Simulation summary

When Br₆Fr₂GdK in Fm-3m, No. 225 is calculated with hybrid DFT (HSE06), the calculated least direct gap is 5.37 eV and the calculated band gap with spin-orbit coupling is 5.14 eV.
We ran DFT (r2SCAN) on CdCsLiO₇P₂ in Pmc2₁, No. 26 and found that its formation energy is -2.35 eV per atom.
We ran PBEsol+DMFT on Rh₅W in P-62m, No. 189 and found that its largest lasting moment of a d shell in the paramagnet is 0.108 μB and its largest instantaneous moment of a d shell is 1.292 μB.
When AsTe2 in P-3m1 is calculated with r²SCAN+rVV10, the absorption of a small sphere in water (400 to 700 nm) is 5.2 μm²/μm³ and the absorption of a small sphere in water (700 to 1350 nm) is 1.1 μm²/μm³.
When G-phase Al₁₆Co₇Zr₆ is calculated with DFT (r2SCAN), the mean linear thermal expansion (100 K) is 4.0 ppm/K, the mean linear thermal expansion (200 K) is 7.3 ppm/K, the mean linear thermal expansion (300 K) is 8.5 ppm/K, the mean linear thermal expansion (400 K) is 8.9 ppm/K, the mean linear thermal expansion (500 K) is 9.1 ppm/K and the mean linear thermal expansion (700 K) is 9.3 ppm/K.
We ran DFT (r2SCAN) on GeHfMn in P-62m, No. 189 and found that its largest atomic moment is 3.35 μB, its magnetisation is 0.66 T, its size of the spin polarisation at Fermi level is 2 % and its lead of parallel spins over the best other order is 84 meV per magnetic atom.
We ran HSE06 + SOC on BSe₃Tl in Cc, No. 9 and found that its undoped Seebeck coefficient (900 K) is -450 μV/K.
We ran HSE06 + SOC on conduction electrons in B₂Ca₂O₅ in P2₁/c, No. 14 and found that its Seebeck coefficient at 900 K (doping 1e+18 per cm³) is -555 μV/K, its Seebeck coefficient at 900 K (doping 1e+19 per cm³) is -358 μV/K and its Seebeck coefficient at 900 K (doping 1e+20 per cm³) is -174 μV/K.
We ran r²SCAN with HSE06 band edges on interstitial Mg in MgS in R3m (in the growth that favours it most) (remark: further charges may be stable) and found that its formation energy with Fermi level in mid gap is 0.32 eV.
When Ag₄Cl₆F in C2, No. 5 is calculated with r²SCAN+rVV10, the states at the Fermi level per eV per atom of its element (Ag 4d) is 0.55, the states at the Fermi level per eV per atom of its element (Cl 3p) is 0.52 and the states at the Fermi level per eV per atom of its element (F 2p) is 0.21.
We ran DFT (r2SCAN) on TiNiZnIn in F-43m and found that its mean Bader charge (Ti) is 1.25 e, its mean Bader charge (Ni) is -0.87 e, its mean Bader charge (Zn) is -0.37 e and its mean Bader charge (In) is -0.01 e.
We ran DFT (r2SCAN) on BeGeP₂ in I-42d, No. 122 (temperature: 600 K) and found that its frequency below which heat is carried (50%) is 78 cm-1 and its frequency below which heat is carried (90%) is 143 cm-1.